Computed values

According to r²SCAN+U, SrNi₂V₂O₈ in #148 has a Cv (T = 50 K) of 43 J/(mol K), a Cv (T = 100 K) of 109 J/(mol K), a Cv (T = 200 K) of 198 J/(mol K), a Cv (T = 298 K) of 243 J/(mol K), a Cv (T = 600 K) of 296 J/(mol K) and a Cv (T = 1000 K) of 313 J/(mol K).

According to r²SCAN, Sc₄GeSe₃ in #139 has a Cv (T = 50 K) of 47.2 J/(mol K), a Cv (T = 100 K) of 122.4 J/(mol K), a Cv (T = 200 K) of 174.4 J/(mol K), a Cv (T = 298 K) of 187.2 J/(mol K), a Cv (T = 600 K) of 196.8 J/(mol K) and a Cv (T = 1000 K) of 198.4 J/(mol K).